First-principles data

VAlSe3 [#155] was studied in PBEsol+U, where its unit cell volume (hexagonal axes) equals 614.4 Å³ and its number of formula units Z equals 6.